Simulation summary

formula; symmetry; case; functional; remark; result
Ni4GeSi (010) surface; Pmn2_1, #31; another cut, no spin; r²SCAN; -; surface energy γ 1.7 J m⁻²
Ag4AuBr5; R3m, #160; -; r2SCAN + spin-orbit coupling; -; "valence-band spin splitting 38 meV; valence-band spin-splitting constant 1.5 eV Å; conduction-band spin splitting 32 meV; SOC-induced spin-splitting parameter α (conduction band) 1.5 eV Å"
Sr6N3HI2; P-3m1, #164; -; r2SCAN+rVV10; -; E_form -1.2 eV/atom
RbGd2CuS4; Cmcm, #63; -; r²SCAN; -; "highest lattice vibrational frequency 327 cm^-1; highest zone-center longitudinal optical phonon frequency 324 cm^-1; average phonon frequency 167 cm^-1; Debye temperature Θ_D based on the mean phonon frequency ⟨ω⟩ 320 K; maximum phonon gap 33 cm^-1; ZPE 31.0 meV atom⁻¹"
Ga3AlP4 (210) surface; P-43m, #215; top layer a half-occupied layer of GaAl, then 2 P; r²SCAN; -; "unoccupied surface-state depth (E_c − E_ss) 0.53 eV; average surface stress (f_xx + f_yy)/2 (positive in tension) 1.4 N/m"
LaMg11Al; C2/m, #12; -; r²SCAN; -; "real dielectric function ε_1(633 nm) -24; Im(ε) at 633 nm 21"
MnZnGe; P4/nmm, #129; -; r²SCAN; -; average volume per atom 16 Å³/atom
HfTiGe2O8; I-4m2, #119; -; r2SCAN shifted to the HSE06 gap; -; "direct optical absorption onset E_onset at 1 μm⁻¹ 4.71 eV; calculated onset energy in excess of the band gap E_g 0.21 eV; direct optical absorption onset E_onset at 10 μm⁻¹ 4.81 eV; direct-transition absorption coefficient α(589 nm) 0.00 per μm; maximum theoretical PV efficiency for a 0.5-micrometer-thick absorber (direct absorption only) 0.0 %"
Y2ScNa3O6; C2/m; -; MACE-MPA-0 (machine-learned potential); -; wavenumber of the lowest-lying optical phonon at the Brillouin zone centre (negative if imaginary) 112.8 cm^-1
Zn2As2O7 (zinc pyroarsenate); C2/c, #15; point defect Si_{As}, site 8f at 0.24 0.02 0.54; r2SCAN with HSE06 band edges; further charges may be stable; "N_unpaired (q = 0) 1; N_unpaired (q = -1) 0.00"
MgHg3TeSe3; Cm, #8; -; r²SCAN; -; average volume per atom 30 Å³/atom
NiPdCuSb; F-43m, #216; -; HSE; -; calculated bandgap energy 0.0 eV